r2SCAN+U and HSE06 gives V9S8 (space group P1, no. 1) a highest electromechanical coupling k² in the thickness-shear mode of 9.6 %, a maximum clamped-film piezoelectric constant e31,f of 1.28 C m⁻² and a maximum thin-film energy harvesting figure of merit of 7.3 GPa.

DFT (r2SCAN) predicts that Mg2Zn2SSe3 (space group P3m1) (+2% uniaxial strain along [11-20]) has an energy relative to the unstrained structure of 1.760 meV/atom and a uniaxial normal stress (compression negative) of 1.178 GPa.

DFT (r2SCAN) predicts that BaMg2FeH8 (space group P-3m1) has a Ba-projected ⟨ωph⟩ of 92 1/cm, a Mg-projected ⟨ωph⟩ of 243 1/cm, a Fe-projected ⟨ωph⟩ of 271 1/cm and a H-projected ⟨ωph⟩ of 1059 1/cm.

DFT (r2SCAN) gives GaMnFe2 (space group P4/nmm, no. 129) a largest site-resolved magnetic moment of 3.32 Bohr magnetons, a μ_0M_s of 1.90 T, a modulus of the electron spin polarization P(EF) of 50 % and a min(E_non-FM) − EFM of 7 meV per magnetic atom.

DFT (r2SCAN) gives Ta at the S position (TaS) in γ-calcium sulfate (space group P6_422, no. 181) (1 in 6) a lattice constant a of 7.042 angstrom, a c-axis length of 6.486 angstrom, a mean distance between the dopant and its 4 nearest neighbours of 1.837 angstrom and a volume change per atom of 5.246 %.

r2SCAN+U predicts that MnAg3F7 (space group Cm, no. 8) has an elastic stiffness C44 of 14.5 GPa, an elastic stiffness C55 of 14.4 GPa, an elastic stiffness C66 of 13.0 GPa, an elastic stiffness C15 of 11.5 GPa, an elastic stiffness C25 of -1.0 GPa and an elastic stiffness C35 of 5.4 GPa.

MACE-MPA-0+D3(BJ) (machine-learned potential) gives Zr3Se2SH3Cl3 (space group Cm) a heat of formation of -1.4 eV per atom.

r2SCAN+rVV10 gives a random alloy of In0.233Y0.767Te (space group Fm-3m) an alloy mixing energy E_mix of -63.8 meV/atom, an enthalpic interaction parameter of -0.713 eV per shared site, a ρ_calc of 6.10 g cm⁻³ and a volume expansion relative to Vegard's rule of 4.1 %.

r2SCAN with HSE06 band edges gives a Cu-on-Cd antisite (CuCd) in CdCu2SiSe4 (space group Pmn2_1, no. 31) (in the growth that favours it most) a ΔHf (EF = E_VBM + Eg/2) of 0.10 eV.

DFT (r2SCAN) gives Sn7Au5 (space group C2/m, no. 12) an interband imaginary permittivity ε″ at 3 eV of 8.3 and an interband imaginary permittivity ε″ at 5 eV of 3.1.

DFT (PBEsol) gives InGa2BN4 (space group R3m) a computed electronic band gap of 0.9 eV.

r2SCAN + SOC predicts that p-type transport in GaVO4 (gallium vanadate) (space group Cmcm, no. 63) has a Seebeck coefficient at 900 K and a carrier concentration of 1e+18 cm⁻³ of 761 μV/K, a Seebeck coefficient at 900 K and a carrier concentration of 1e+19 cm⁻³ of 563 μV/K, a Seebeck coefficient at 900 K and a carrier concentration of 1e+20 cm⁻³ of 367 μV/K and a Seebeck coefficient at 900 K and a carrier concentration of 1e+21 cm⁻³ of 188 μV/K.

r2SCAN with HSE06's shift gives amorphous Ge38Te62 (remark: a learned potential made the glass; this method failed a lab check: Tauc gap, between like materials) a computed Tauc gap energy ET of 0.494 eV.

r2SCAN+rVV10 gives Mn2Ca2Si2C (space group I4/mmm, no. 139) a λ_dip (reflectance) of 410 nm and a reflectivity at the dip wavelength of 42 %.

DFT (r2SCAN) predicts that Al2Ru3Ti (space group P4/mmm, no. 123) has a reflectance at a wavelength of 450 nm of 50 %, a reflectance at a wavelength of 550 nm of 44 %, a reflectance at a wavelength of 633 nm of 38 % and a reflectance at a wavelength of 650 nm of 37 %.

DFT (r2SCAN) gives Cs2H2P2O7 (space group C2/c, no. 15) a dE_g/dP of 157 meV/GPa, a computed band gap volume deformation potential of -3.74 eV, a computed rate of change of the minimum vertical gap with the natural logarithm of volume of -3.74 eV and a K of 23.9 GPa.